First-principles data

[r2SCAN and r2SCAN+rVV10] TeSe2O6 [No. 146]: highest frozen-ion linear electro-optic coefficient = 0.70 pm/V